Simulation summary

formula & space group & system & functional & remark & result & experiment \\
\hline
Sn$_2$Ni & Fm$\bar{3}$m & - & DFT-r2SCAN & metallic, and in good metals electrons carry most of the heat & electronic thermal conductivity κ$_e$ at 300 K estimated using the Wiedemann-Franz law 88 W/mK; B/G 2.48; longitudinal wave speed c$_L$ 4.22 km s⁻¹; transverse acoustic velocity 2.16 km s⁻¹; average speed of sound 2.42 km s⁻¹; θ$_{Debye}$ 265 K; κ$_{ph}$,min 0.64 W/mK & - \\
Mn$_3$B$_4$ & Immm & at 300 K & DFT-r2SCAN & metallic, and in good metals electrons carry most of the heat; the lattice part leaves out scattering by electrons, so may be too high & electronic thermal conductivity at 300 K from the Wiedemann–Franz law (PBEsol) 22 W/mK; lattice thermal conductivity κ$_L$ in the a direction 72 W/mK; κ$_{ph}$ ∥ b 57 W/mK; κ$_L$ along c 51 W/mK & thermal conductivity 8.6 W/(m K), thermal conductivity 8.58 W/(m K) \\
La2Y2Sn2O & I4/mmm & - & DFT-r2SCAN & metallic, and in good metals electrons carry most of the heat & electronic thermal conductivity κ$_e$ at 300 K estimated using the Wiedemann-Franz law 5.1 W/mK; B/G 1.73; longitudinal wave speed c$_L$ 4.48 km s⁻¹; transverse acoustic velocity 2.56 km s⁻¹; average speed of sound 2.84 km s⁻¹; θ$_{Debye}$ 282 K; κ$_{ph}$,min 0.59 W/mK & - \\
ZnPdCaSi$_2$ & I$\bar{4}$m2 & - & DFT-r2SCAN & metallic, and in good metals electrons carry most of the heat & electronic thermal conductivity κ$_e$ at 300 K estimated using the Wiedemann-Franz law 65 W/mK; B/G 1.86; longitudinal wave speed c$_L$ 5.79 km s⁻¹; transverse acoustic velocity 3.24 km s⁻¹; average speed of sound 3.61 km s⁻¹; θ$_{Debye}$ 415 K; κ$_{ph}$,min 1.0 W/mK & - \\